Calculated properties

r2SCAN gives AgAuSn [I4mm] a cell volume V of 119.8 Å³ and a number of atoms in the cell of 6. rSCAN predicts that Hf2Ti3N5 [I4/mmm] has a cell volume V of 208.1 Å³ and a number of atoms in the cell of 20. MACE-MPA-0 (machine-learned potential) gives LaAl3O6 [#146] a cell volume V (hexagonal axes) of 309.2 Å³, a number of atoms in the cell of 30 and a volume per atom of 10.31 Å³. PBEsol predicts that CuAu-type InGaAs2 has a cell volume V of 101.6 Å³ and a number of formula units Z of 1. GFN1-xTB (tight binding) predicts that Cu [Fm-3m] has a cell volume V of 55.84 Å³ and a number of atoms in the cell of 4. PET-OMAD-S (machine-learned potential) gives Y3AsS2 [#164] a cell volume V (Z = 1) of 128.5 Å³. r2SCAN-L gives Na3AlF6 [#14] a cell volume V (20 atoms) of 230.4 Å³. r2SCAN+rVV10 predicts that C6H6NO6P [P21] has a cell volume V of 388.4 Å³, a number of formula units Z of 2 and a volume per atom of 9.710 Å³. PBEsol predicts that PtCu2 [#139] has a cell volume V (Z = 2) of 75.58 Å³. SevenNet-0 (machine-learned potential) gives Ca2AlC4 [#139] a cell volume V of 207.8 Å³ and a number of formula units Z of 2. WC gives Ca4PCl5 [C2/m] a cell volume V (Z = 2) of 540.7 Å³. r2SCAN predicts that VNiGe [#62] has a cell volume V (Z = 4) of 157.9 Å³. r2SCAN predicts that Ni2TaSn [#194] has a cell volume V of 117.8 Å³ and a number of atoms in the cell of 8. vdW-DF2 predicts that ordered W0.5Mo0.5Te2 [#164] has a cell volume V (12 atoms) of 358.2 Å³. r2SCAN gives Ti5WAu2 [#115] a cell volume V (8 atoms) of 130.0 Å³. r2SCAN predicts that Na2MnCoH6 [#225] has a cell volume V of 358.8 Å³, a number of formula units Z of 4 and a volume per atom of 8.970 Å³. r2SCAN gives Mg4HgCd3Zn4As8 [#80] a cell volume V of 3709 Å³ and a number of atoms in the cell of 160. PET-OMAD-S (machine-learned potential) gives AgAl [#59] a cell volume V (Z = 2) of 64.35 Å³. PBE predicts that rhombohedral Sb [#166] has a cell volume V (hexagonal axes, 6 atoms) of 195.0 Å³. r2SCAN predicts that Li5NIBr [#44] has a cell volume V of 300.5 Å³ and a number of formula units Z of 2. PBEsol gives GaAlN2 [#156] a cell volume V of 43.70 Å³ and a number of formula units Z of 1. vdW-DF-cx gives LaAl2Si2 [#164] a cell volume V (5 atoms) of 107.2 Å³. LDA gives BeNaAgSiSe4 [#82] a cell volume V of 349.0 Å³, a number of atoms in the cell of 16 and a volume per atom of 21.81 Å³. GFN1-xTB (tight binding) gives NbMoSe2S2 [#187] a cell volume V of 106.5 Å³, a number of formula units Z of 1 and a volume per atom of 17.75 Å³. MACE-MPA-0 (machine-learned potential) gives AlN [#205] a cell volume V (Z = 8) of 161.7 Å³. r2SCANh gives TlSmTe2 [#166] a cell volume V (hexagonal axes, Z = 3) of 432.1 Å³. r2SCAN+U predicts that NiMnRuO4 [#74] has a cell volume V of 314.2 Å³ and a number of atoms in the cell of 28. TM predicts that LaPdAs2 [R-3m] has a cell volume V (hexagonal axes) of 249.9 Å³ and a number of formula units Z of 3. HSE06 predicts that LiMn2AgAs2 [#129] has a cell volume V of 232.6 Å³ and a number of formula units Z of 2. PET-OMAD-S (machine-learned potential) gives MgHgTe2 [Pmn21] a cell volume V of 271.6 Å³, a number of formula units Z of 2 and a volume per atom of 33.94 Å³. PBE gives TaW [#35] a cell volume V of 205.0 Å³ and a number of formula units Z of 6. HSEsol gives CdGeP2 chalcopyrite a cell volume V of 349.9 Å³, a number of atoms in the cell of 16 and a volume per atom of 21.87 Å³.